Q: What does r²SCAN give for a neutral Rh vacancy in La3Rh4Ge4 (space group Immm) (site 4j at 0.5 0 0.1, Rh-rich)?
A: The formation energy of the unrelaxed defect is 1.46 eV and the ΔM$_{net}$ is 0.0 μB.

Task: estimate the r²SCAN result for AuRb$_2$I (space group Fm$\bar{3}$m) (on the lattice of Cs2AuI).
Answer: calculated direct band gap 3.151 eV

Task: estimate the Meep, on r2SCAN with the gap of G0W0@r2SCAN result for AlGaRu (space group Fdd2) (gap: G0W0, wavelength: 365, period: 100, width: 30, height: 150).
Answer: extinction ratio of the wire grid at 365 nm 40.6 dB and transmittance of the wire-grid polariser at a wavelength of 365 nm 62 %

Q: What does r2SCAN+rVV10 give for Sn$_3$O$_4$ (space group P2$_1$/c) (at 600 K)?
A: The median speed of the phonons responsible for heat conduction along the easiest heat-flow direction is 1.9 km s⁻¹ and the median lifetime of the phonons responsible for heat conduction along the easiest heat-flow direction is 13 ps.

Q: What does LDA give for Ir$_4$WMo$_3$Zr$_4$Hf$_4$ (space group P$\bar{4}$3m)?
A: The density of electronic states g(E) within roughly 0.4 eV on either side of the Fermi level is 0.722 states/eV per atom and the mixing energy relative to HfZrMoIr and HfZrWIr in the F$\bar{4}$3m structure is 0.052 meV per atom.

Q: What does PBEsol give for Co$_2$La$_2$CSi$_2$ (space group C2/m)?
A: The volume per atom is 16.9 A^3/atom.

Task: estimate the r²SCAN result for ZnY$_4$S$_3$ (space group I4/mmm).
Answer: L* 69, color coordinate a* 4, yellowness (b*) 6 and CIELAB chroma 7

Task: estimate the r2SCAN with HSE06 band edges result for O(i) in M-terbium orthotantalate (growth conditions giving the lowest defect formation energy).
Answer: defect formation energy at the valence band maximum (q = +2) 1.07 eV, defect formation energy at the valence band maximum (q = +1) 1.75 eV, defect formation energy at the valence band maximum (q = 0) 2.63 eV and defect formation energy at the valence band maximum (q = -2) 8.10 eV

Q: What does r2SCAN+rVV10 give for C17H13ClCuN2O6 (space group P-1)?
A: The energy above the convex hull is 442 meV per atom, the cohesive energy is 4.96 eV/atom and the mass density is 1.81 g/cm³.

Q: What does r²SCAN give for MgS (01$\bar{1}$2) (space group R3m) (top layer a half layer of Mg, then S, Mg, S and Mg and, on the other side, top layer a half layer of Mg, then S, Mg and S)?
A: The average surface energy is 0.76 J m⁻², the offset of occupied surface levels above the VB edge is 1.06 eV and the mean tensile surface stress τ (in-plane average) is -0.1 N/m.

Task: estimate the r²SCAN result for tetragonal GaNiMn$_2$ (space group I$\bar{4}$m2).
Answer: NN Mn–Ga separation 2.59 angstrom, Mn–Mn nearest-neighbor distance 2.59 angstrom and NN Mn–Ni separation 2.59 angstrom

Task: estimate the r2SCAN+rVV10 result for the Fm$\bar{3}$m Na$_2$Te(110)/F$\bar{4}$3m VFeSb(110) interface.
Answer: work of separation W$_{sep}$ 1.00 J m⁻², minimum interfacial distance 2.59 angstrom and interfacial dipole energy -1.63 eV